Calculated properties

r2SCAN+rVV10 gives CsCoScSe₃ (Cmcm) a heat capacity C_v at 50 K of 58.8 J/(mol K), a heat capacity C_v at 100 K of 105.6 J/(mol K), a heat capacity C_v at 200 K of 135.0 J/(mol K), a heat capacity C_v at 298 K of 142.8 J/(mol K), a heat capacity C_v at 600 K of 147.6 J/(mol K) and a heat capacity C_v at 1000 K of 148.8 J/(mol K). DFT (r2SCAN) predicts that Mn₃Fe₂Si₃ (P6₃/mcm) has an energy above the ground-state hull of 0.0 meV per atom, an atomization energy per atom of 4.49 eV/atom, a density of states at the Fermi level of 0.39 per eV per atom, a bare linear specific-heat coefficient γ_b of 7.36 mJ/(mol K²) and a volumetric mass density of 6.15 g/cm^3. DFT (r2SCAN) gives FeCoNi₄ (P2₁/m) an energy above the ground-state hull of 47 meV per atom, an atomization energy per atom of 4.71 eV/atom, a density of states at the Fermi level of 0.99 per eV per atom, a bare linear specific-heat coefficient γ_b of 14.04 mJ/(mol K²) and a volumetric mass density of 8.99 g/cm^3. r2SCAN+U predicts that CuFeV4O12 (C2) has a heat capacity C_v at 50 K of 63 J/(mol K), a heat capacity C_v at 100 K of 155 J/(mol K), a heat capacity C_v at 200 K of 270 J/(mol K), a heat capacity C_v at 298 K of 331 J/(mol K), a heat capacity C_v at 600 K of 407 J/(mol K) and a heat capacity C_v at 1000 K of 432 J/(mol K). DFT (r2SCAN) gives ScPd₂InGa₂ (P3̄m1) an energy above the ground-state hull of 92 meV per atom, an atomization energy per atom of 4.02 eV/atom, a density of states at the Fermi level of 0.47 per eV per atom, a bare linear specific-heat coefficient γ_b of 6.66 mJ/(mol K²) and a volumetric mass density of 8.21 g/cm^3. r2SCAN, harmonic gives YHf5N6 (C2/m) a DFT (r2SCAN) vibrational entropy at T = 298 K of 269 J/(mol K), a largest vibrational wavenumber at the Brillouin-zone centre (r2SCAN, LO shift omitted) of 546 1/cm, a phonon ω_min (r2SCAN, negative if imaginary, else 0) of 0 1/cm, a minimum optical phonon frequency at q = 0 (r2SCAN, imaginary given as negative) of 99 1/cm, a mean vibrational frequency from the r²SCAN functional of 315 1/cm and an E_ZPE (r2SCAN) of 58.5 meV per atom. r2SCAN, harmonic predicts that Ba₃In₂O₆ (R3̄c) has an upper-to-lower edge frequency ratio of the lowest phonon band gap (r2SCAN, 1 if no gap) of 1, an E_ZPE (r2SCAN) of 44.6 meV per atom and a DFT (r2SCAN) vibrational entropy at T = 298 K of 309 J/(mol K). DFT (r2SCAN) predicts that RbBa2OsO6 (P21/c) has an energy above the ground-state hull of 37 meV per atom, an atomization energy per atom of 5.08 eV/atom, a density of states at the Fermi level of 0.22 per eV per atom, a bare linear specific-heat coefficient γ_b of 5.1 mJ/(mol K²), a volumetric mass density of 6.26 g/cm^3 and a DFT+SOC formation energy of -2.086 eV/atom. PBEsol+DMFT predicts that MgScTi (P4/nmm) has a Sommerfeld coefficient of 8.871 mJ/(mol K²). DFT (r2SCAN) gives BaPd₅In₂ (Immm) an energy above the ground-state hull of 103 meV per atom, an atomization energy per atom of 3.94 eV/atom, a density of states at the Fermi level of 0.33 per eV per atom, a bare linear specific-heat coefficient γ_b of 6.16 mJ/(mol K²) and a volumetric mass density of 9.03 g/cm^3. DFT (r2SCAN) gives Nb₃Mo₂Pd (P4/mmm) an energy above the ground-state hull of 66 meV per atom, an atomization energy per atom of 5.91 eV/atom, a density of states at the Fermi level of 0.89 per eV per atom, a bare linear specific-heat coefficient γ_b of 12.60 mJ/(mol K²) and a volumetric mass density of 9.55 g/cm^3. DFT (r2SCAN) gives ZnGa₄As₄S (R3m) a heat capacity C_v at 50 K of 66 J/(mol K), a heat capacity C_v at 100 K of 143 J/(mol K), a heat capacity C_v at 200 K of 211 J/(mol K), a heat capacity C_v at 298 K of 231 J/(mol K), a heat capacity C_v at 600 K of 245 J/(mol K) and a heat capacity C_v at 1000 K of 248 J/(mol K). r2SCAN+U gives Na₅Pu₃O₁₂ (P6̄2m) an energy above the ground-state hull of 34 meV per atom, a density of states at the Fermi level of 0.05 per eV per atom, a bare linear specific-heat coefficient γ_b of 2.2 mJ/(mol K²), a volumetric mass density of 6.30 g/cm^3 and a density of states at the Fermi level with spin-orbit coupling of 0.06 per eV per atom. r2SCAN+rVV10 gives amorphous 40.7Ga₂O₃·22In₂O₃·37.4SnO₂ (remark: a learned potential made the glass) a vibrational contribution to the entropy at room temperature of 2.41 k_B per atom and a vibrational zero-point energy of 67.7 meV per atom. DFT (r2SCAN) predicts that VWPd₆ (P6̄m2) has an energy above the ground-state hull of 49 meV per atom, an atomization energy per atom of 4.79 eV/atom, a density of states at the Fermi level of 0.51 per eV per atom, a bare linear specific-heat coefficient γ_b of 9.60 mJ/(mol K²), a volumetric mass density of 12.32 g/cm^3 and a DFT+SOC formation energy of -0.131 eV/atom. PBEsol+DMFT gives Y3TiRu4 (P4/mmm) a Sommerfeld coefficient of 12.728 mJ/(mol K²). DFT (r2SCAN) predicts that Pd₈Cu₂Sn (C2/m) has an energy above the ground-state hull of 13 meV per atom, an atomization energy per atom of 4.22 eV/atom, a density of states at the Fermi level of 0.61 per eV per atom, a bare linear specific-heat coefficient γ_b of 15.7 mJ/(mol K²), a volumetric mass density of 11.24 g/cm^3 and a DFT+SOC formation energy of -0.226 eV/atom. r2SCAN+rVV10 gives La₄PTe₂Se (P2/m) an energy above the ground-state hull of 0.0 meV per atom, an atomization energy per atom of 5.52 eV/atom, a density of states at the Fermi level of 0.45 per eV per atom, a bare linear specific-heat coefficient γ_b of 8.40 mJ/(mol K²), a volumetric mass density of 6.22 g/cm^3 and a DFT+SOC formation energy of -1.996 eV/atom. DFT (r2SCAN) gives ordered W₀.₇₅Mo₀.₂₅ (I4/mmm) an energy above the ground-state hull of 4 meV per atom, an atomization energy per atom of 7.38 eV/atom, a density of states at the Fermi level of 0.40 per eV per atom, a bare linear specific-heat coefficient γ_b of 0.94 mJ/(mol K²), a volumetric mass density of 16.96 g/cm^3 and a DFT+SOC formation energy of 0.006 eV/atom. DFT (r2SCAN) predicts that Hf₃Cr₂Ga₆ (Pmmn) has an energy above the ground-state hull of 0.0 meV per atom, an atomization energy per atom of 4.33 eV/atom, a density of states at the Fermi level of 0.49 per eV per atom, a bare linear specific-heat coefficient γ_b of 12.6 mJ/(mol K²), a volumetric mass density of 9.58 g/cm^3 and a DFT+SOC formation energy of -0.416 eV/atom. PBEsol+DMFT predicts that HfNbS4 (C2/m) has a Sommerfeld coefficient of 6.570 mJ/(mol K²). DFT (r2SCAN) gives Mg₃Cu₄Zn₂ (C2/m) an energy above the ground-state hull of 0.0 meV per atom, an atomization energy per atom of 2.81 eV/atom, a density of states at the Fermi level of 0.36 per eV per atom, a bare linear specific-heat coefficient γ_b of 7.56 mJ/(mol K²) and a volumetric mass density of 5.80 g/cm^3. DFT (r2SCAN) gives LaNiRh (P6̄m2) an energy above the ground-state hull of 68 meV per atom, an atomization energy per atom of 5.17 eV/atom, a density of states at the Fermi level of 0.20 per eV per atom, a bare linear specific-heat coefficient γ_b of 1.44 mJ/(mol K²) and a volumetric mass density of 8.22 g/cm^3. PBEsol+DMFT predicts that L12 VCo₃ has a Sommerfeld coefficient of 11.736 mJ/(mol K²). PBEsol+DMFT gives Ti₂Re (P3̄m1) a Sommerfeld coefficient of 8.154 mJ/(mol K²). DFT (r2SCAN) predicts that Ti₂AgN (Cmcm) has an energy above the ground-state hull of 65 meV per atom, an atomization energy per atom of 5.28 eV/atom, a density of states at the Fermi level of 0.45 per eV per atom, a bare linear specific-heat coefficient γ_b of 4.24 mJ/(mol K²) and a volumetric mass density of 6.72 g/cm^3. DFT (r2SCAN) gives PbOsO₃ (Fd3̄m) an energy above the ground-state hull of 71 meV per atom, an atomization energy per atom of 5.02 eV/atom, a density of states at the Fermi level of 0.47 per eV per atom, a bare linear specific-heat coefficient γ_b of 5.50 mJ/(mol K²), a volumetric mass density of 10.7 g/cm^3 and a DFT+SOC formation energy of -1.098 eV/atom. DFT (r2SCAN) predicts that Yb2Co17 (P63/mmc) has an energy above the ground-state hull of 0.0 meV per atom, an atomization energy per atom of 4.48 eV/atom, a density of states at the Fermi level of 0.99 per eV per atom, a bare linear specific-heat coefficient γ_b of 44.3 mJ/(mol K²), a volumetric mass density of 9.47 g/cm^3 and a DFT+SOC formation energy of -0.044 eV/atom. When it is measured, the density is 9.248 g/cm³ (Th2Ni17 type, X-ray density). r2SCAN+rVV10 predicts that RbTmS2 (R-3m) has a heat capacity C_v at 50 K of 33.2 J/(mol K), a heat capacity C_v at 100 K of 64.0 J/(mol K), a heat capacity C_v at 200 K of 87.2 J/(mol K), a heat capacity C_v at 298 K of 93.6 J/(mol K), a heat capacity C_v at 600 K of 98.4 J/(mol K) and a heat capacity C_v at 1000 K of 99.2 J/(mol K). DFT (r2SCAN) gives LaIn₂ (Imma) a heat capacity C_v at 50 K of 42.3 J/(mol K), a heat capacity C_v at 100 K of 63.6 J/(mol K), a heat capacity C_v at 200 K of 71.7 J/(mol K), a heat capacity C_v at 298 K of 73.5 J/(mol K), a heat capacity C_v at 600 K of 74.4 J/(mol K) and a heat capacity C_v at 1000 K of 74.7 J/(mol K). DFT (r2SCAN) predicts that Sc3Rh4P4 (Immm) has an energy above the ground-state hull of 23 meV per atom, an atomization energy per atom of 5.58 eV/atom, a density of states at the Fermi level of 0.38 per eV per atom, a bare linear specific-heat coefficient γ_b of 10.0 mJ/(mol K²) and a volumetric mass density of 6.78 g/cm^3. PBEsol+DMFT gives Cr₆S (P3̄1m) a Sommerfeld coefficient of 20.363 mJ/(mol K²).